formula  symmetry  case  functional  remark  result
Ca3Al2As2Se2  No. 166  -  r2SCAN+rVV10  -  average volume per atom 24 A^3/atom
TlGeIrO6  No. 163  -  r2SCAN  -  convex hull distance ΔE_hull 60 meV atom⁻¹; cohesion energy 4.46 eV per atom; density 8.84 g/cm³; ΔHf (incl. SOC) -1.112 eV per atom
In0.6875Ga0.3125As/AlAs0.625Sb0.375 on InP(001)  -  -  HSE06 + spin-orbit coupling  -  ΔEc (second layer relative to the first layer) 0.924 eV; ΔEv (first layer relative to the second layer) 0.121 eV; calculated bandgap of the first layer 0.477 eV; calculated bandgap of the second layer 1.523 eV
Pb3CdSnTe5  No. 160  -  PET-OMAD-S (machine-learned potential)  -  formation energy per atom -0.3 eV per atom
Zn(BF4)2  C2/m  -  r2SCAN + spin-orbit coupling  -  spin-orbit-induced spin splitting in the valence band 0.00 meV; coefficient α of the SOC-induced valence-band spin splitting 0.00 eV Å; SOC-induced conduction-band spin splitting 0.00 meV; coefficient α of the linear-in-k spin splitting in the conduction band 0.00 eV Å
(001) β-dicalcium silicate surface  No. 14  terminated by CaO over O, from the bulk band edges  r2SCAN  -  E_vac − E_VBM 5.0 eV
chalcopyrite copper gallium telluride  -  -  AMSET without the carriers' screening of phonons (r2SCAN's bands fitted to HSE06's, with spin-orbit coupling)  -  thermoelectric power from AMSET for 10¹⁹ electrons/cm³ at 600 K -287 μV K⁻¹; intrinsic electron–polar-phonon scattering rate at 600 K 24.1 per ps; Fröhlich scattering fraction for electrons in the impurity-free crystal at 600 K 73 %
La4Ru2Pt  No. 9  -  r2SCAN  -  density of electronic states at εF 0.61 per eV per atom
BaZrO3/PbSnO3 on BaSnO3(001)  -  -  a dielectric-dependent hybrid + spin-orbit coupling  -  ΔEv (first layer relative to the second layer) -0.738 eV; calculated bandgap of the first layer 5.264 eV; calculated bandgap of the second layer 2.989 eV
RbAuH2F8  No. 12  -  r2SCAN+rVV10  -  Vzz(Rb) 4.54 ×10²¹ V/m²; η of the EFG at Rb 0.87; magnitude of e²qQ/h at the Rb site 14.6 MHz; highest Rb NQR frequency 8.20 MHz; Vzz(H) 3.61 ×10²¹ V/m²; η of the EFG at H 0.00
SrAgPoF  No. 129  -  r2SCAN shifted to the HSE06 gap + spin-orbit coupling  -  calculated absorption edge offset above Eg 0.09 eV; threshold energy for direct absorption of 10 per micrometer 2.28 eV; direct absorption coefficient at 589 nm 7.8 per μm; η_max of an ideal 0.5 μm thick solar cell (direct transitions only) 21.2 %
(100) Zr2S surface  No. 58  terminated by half a layer of S over Zr, S, Zr, Zr, Zr, ZrS, Zr, Zr, ZrS, Zr, Zr, Zr, S, Zr and 2 S  r2SCAN  -  work function φ 4.0 eV
(111) η-Mo3Fe3N surface  No. 227  -  r2SCAN  -  surface energy per unit area 2.4 J/m2
Pb6B10O21  No. 2  substitutional Ge impurity at the B site, 2i site at (0.44, 0.57, 0.8)  r2SCAN with HSE06 band edges  -  zero-phonon line (ZPL) for hole capture at q = -2 4.12 eV; relaxation energy for hole capture in charge state -2 1.14 eV; mean phonon energy ħω for hole capture at q = -2 39 meV; classical barrier for nonradiative hole capture in charge state -2 1.93 eV; emission maximum assuming radiative hole capture by a center of charge -2 2.97 eV; PL band width W(300 K) for hole capture by the -2 state 0.62 eV
Mg18Al11  No. 8  -  r2SCAN  -  nearest-neighbour spacing d(Al–Al) 2.68 Å; first-neighbor distance r(Mg–Al) 2.76 Å; nearest-neighbour spacing d(Mg–Mg) 2.92 Å
Nb5Ni4As4  No. 87  -  r2SCAN  -  Vzz(Ni) -2.44 ×10²¹ V/m²; η of the EFG at Ni 0.56; magnitude of e²qQ/h at the Ni site 9.54 MHz; highest Ni NQR frequency 5.02 MHz; Vzz(As) 2.65 ×10²¹ V/m²; η of the EFG at As 0.80
Cu2SiS3  No. 14  -  PBEsol, Reuss's bound at 300 K  -  Reuss-averaged bulk modulus at room temperature (PBEsol) 62.4 GPa
KNaOsCl6  No. 149  -  r2SCAN+rVV10  -  Vzz(K) -0.67 ×10²¹ V/m²; η of the EFG at K 0.26; magnitude of e²qQ/h at the K site 0.973 MHz; highest K NQR frequency 0.492 MHz; Vzz(Na) 0.43 ×10²¹ V/m²; η of the EFG at Na 0.23
(001) CaRu2Ge2 surface  No. 139  terminated by half a layer of Ca over Ge  r2SCAN  -  surface energy per unit area 1.1 J/m2
Ba3Tb2O5Cl2  I4/mmm  holes  r2SCAN + spin-orbit coupling  -  Seebeck coefficient α for a doping density of 1e+18/cm³ at 900 K 746 μV K⁻¹; Seebeck coefficient α for a doping density of 1e+19/cm³ at 900 K 548 μV K⁻¹; Seebeck coefficient α for a doping density of 1e+20/cm³ at 900 K 353 μV K⁻¹; Seebeck coefficient α for a doping density of 1e+21/cm³ at 900 K 183 μV K⁻¹
Rb2NaFeO3  Cmme  -  r2SCAN+U  -  splitting between the top valence band and the next same-spin band 0.00 eV
Sc6Ni2Ge  No. 189  -  r2SCAN  the magnetic order is undecided  maximum atomic magnetic moment μ_max 0.11 μB; net magnetization 0.08 T; absolute value of the spin polarization at EF 3 %; magnetic energy difference ΔE = E_other − EFM (lowest-energy other order) 3 meV per magnetic atom
CaPu(PO4)2  No. 12  -  r2SCAN+U  -  energy separation between the spin-up and spin-down valence band maxima 0.13 eV; E_CBM(opposite spin) − E_CBM 0.94 eV
PdNiSn4  No. 123  under 2 GPa  PBEsol  -  minimum optical phonon frequency ω_min at the Γ point (imaginary modes negative) 75.46 1/cm